Task: estimate the r2SCAN+rVV10 result for La₃Te₂S in C2/m.
Answer: E above hull 24 meV per atom, cohesive energy (E_coh) 5.49 eV atom⁻¹, D(EF) 0.43 per eV per atom, bare Sommerfeld coefficient 6.12 mJ/(mol K²), ρ_calc 6.32 g/cc and spin-orbit-corrected formation energy per atom -2.022 eV atom⁻¹

Q: What does r²SCAN give for Sm₂SiO₄Te in Pbcm?
A: The entropy of lattice vibrations at 50 K is 19.2 J/(mol K), the entropy of lattice vibrations at 100 K is 59.2 J/(mol K), the entropy of lattice vibrations at 200 K is 131.2 J/(mol K), the entropy of lattice vibrations at 298 K is 187.2 J/(mol K), the entropy of lattice vibrations at 600 K is 306.4 J/(mol K) and the entropy of lattice vibrations at 1000 K is 402.4 J/(mol K).

Task: estimate the r2SCAN+rVV10 result for anti-K2NiF4-type Ca₄Bi₂O.
Answer: entropy of lattice vibrations at 50 K 35.7 J/(mol K), entropy of lattice vibrations at 100 K 96.6 J/(mol K), entropy of lattice vibrations at 200 K 191.1 J/(mol K), entropy of lattice vibrations at 298 K 254.1 J/(mol K), entropy of lattice vibrations at 600 K 372.4 J/(mol K) and entropy of lattice vibrations at 1000 K 460.6 J/(mol K)

Q: What does PET-MAD, harmonic, on a structure that the potential relaxed and DFT didn't give for LuMoGe in Pnma?
A: The upper-to-lower edge frequency ratio of the lowest phonon band gap (machine-learning potential, 1 if no gap) is 1.03, the zero-point energy from a machine-learned potential is 28.2 meV per atom and the S_vib (298 K, MLIP) is 105.3 J/(mol K).